Simulation summary

We ran PBE+D3 on BaMg2Sb2 (space group P-3m1, #164) ((0001) biaxial strain, ε = +0.8%) and found that its energy relative to the unstrained cell is 1.077 meV/atom and its mean in-plane stress, positive in tension is 0.657 GPa.
When stishovite (SiO2) (space group P42/mnm) (-1% uniaxial strain along [110]) is calculated with GGA-PBEsol, the energy relative to the unstrained cell is 1.465 meV/atom and the uniaxial stress, positive in tension is -5.862 GPa.